First-principles data

| Compound | Symmetry | Case | Functional | Result | measured |
|---|---|---|---|---|---|
| NaLiTe | P63/mmc | - | r2SCAN+rVV10 | density ρ 3.59 g/cm³; cohesive energy of the solid 2.87 eV atom⁻¹ | - |
| TiCo2Ni | P4/mmm | - | r²SCAN | density ρ 8.06 g/cm³; energy relative to competing phases 20 meV per atom; cohesive energy of the solid 4.97 eV atom⁻¹; density of states at the Fermi level 0.53 per eV per atom | - |
| Ba2YInSe5 | Cmc21 | - | r2SCAN+rVV10 | density ρ 5.42 g/cm³; energy relative to competing phases -9 meV per atom; cohesive energy of the solid 4.71 eV atom⁻¹ | - |
| ZrTi2O6 | Pbcn | - | r²SCAN | density ρ 4.95 g/cm³; energy relative to competing phases 0 meV per atom; cohesive energy of the solid 7.03 eV atom⁻¹ | density = 4.77 g/cm³ (srilankite) |
| rock salt KF | - | +1.5% biaxial strain in the (001) plane | GGA-PBEsol | density ρ 2.518 g/cm³; average nearest-neighbour interatomic distance 2.639 angstrom; shortest center-to-vertex distance in the F coordination polyhedron 2.639 angstrom; longest F–X distance (X = first-shell neighbor) 2.695 angstrom; strain component in the direction normal to (001) -0.606 % | unstrained KF (carobbiite, Fm-3m): density = 2.48 g/cm³ |
| Ti2O3(C2O4) | P-1 | - | r2SCAN+D4 | density ρ 3.18 g/cm³; energy relative to competing phases 98 meV per atom | - |
| LiZrS2 | P-3m1 | - | GGA-PBEsol | density ρ 3.95 g/cm³; density of states at the Fermi level 0.35 per eV per atom | - |
| La4O4Se3 | Amm2 | - | r²SCAN | density ρ 6.10 g/cm³; energy relative to competing phases -37 meV per atom; cohesive energy of the solid 6.28 eV atom⁻¹ | density = 6.18 g/cm³ (X-ray density) |
| Ag2FeO4 | Fddd | - | r2SCAN+U | density ρ 6.02 g/cm³; energy relative to competing phases 156 meV per atom; density of states at the Fermi level 0.21 per eV per atom | - |
| Ti2Ag | I4/mmm | - | r²SCAN | density ρ 6.60 g/cm³; energy relative to competing phases -7 meV per atom; cohesive energy of the solid 4.12 eV atom⁻¹; density of states at the Fermi level 0.54 per eV per atom | - |
| Ca2AuIn | P4/mmm | - | r²SCAN | density ρ 6.29 g/cm³; energy relative to competing phases 30 meV per atom; cohesive energy of the solid 3.19 eV atom⁻¹; density of states at the Fermi level 0.57 per eV per atom | - |
| AlB2-type ZrB2 | P6/mmm | - | GGA-PBE | density ρ 6.07 g/cm³; cohesive energy of the solid 7.25 eV atom⁻¹; density of states at the Fermi level 0.10 per eV per atom | density = 6.085 g/cm³, cohesive energy = 7.11 eV per atom (hexagonal, atomization energy from thermochemical data at 298 K) |